CoMn7(PO4)12 in P1 | r²SCAN+U | spin polarization at E<sub>F</sub> -99 %
Mg<sub>2</sub>GeSiN<sub>4</sub> in Pmn2<sub>1</sub> | evGW0 from r²SCAN | E<sub>g</sub>^dir (evGW₀) 4.77 eV
MgZnSe<sub>2</sub> in P3m1 | r²SCAN+rVV10 | electron DOS effective mass 0.16 m0 | effective DOS N<sub>c</sub> (T = 300 K) 1.7e+18 per cm³ | energy separation to the next conduction band 1.78 eV | hole eff. mass 1.2 m0 | density of states effective mass of holes 2.1 m0 | N<sub>v</sub> at 300 K 7.4e+19 per cm³
Ni<sub>6</sub>SnS<sub>2</sub> in I4mm | r2SCAN meta-GGA | saturation magnetization 0.030 T | spin polarization at E<sub>F</sub> 22 %
Mg<sub>2</sub>Se<sub>3</sub>O<sub>8</sub> in C2/c | HSE06 hybrid DFT | computed min. direct gap 5.46 eV | computed band gap in the presence of spin-orbit coupling 5.43 eV
Cu<sub>2</sub>TiTe<sub>3</sub> in C2/m, H<sub>i</sub> | r²SCAN with HSE06 band edges | trap level E<sub>t</sub> − E<sub>v</sub> (1+/1−) 0.13 eV | trap depth E<sub>c</sub> − E<sub>t</sub> (1+/1−) 0.27 eV
bilayer PdSe2 | r²SCAN+rVV10 (remark: this method failed a lab check: work of separation) | work of separation 0.414 J/m^2
amorphous 63HfO<sub>2</sub>–21.2Al<sub>2</sub>O<sub>3</sub>–15.8TiO<sub>2</sub> (mol%) | r²SCAN+rVV10 (remark: a learned potential made the glass) | 300 K min. thermal conductivity (Cahill-Pohl) 1.1 W m⁻¹ K⁻¹ | Cahill-Pohl lower limit to the thermal conductivity at high T 1.2 W m⁻¹ K⁻¹ | longitudinal acoustic velocity 5.44 km s⁻¹ | v<sub>T</sub> 2.87 km s⁻¹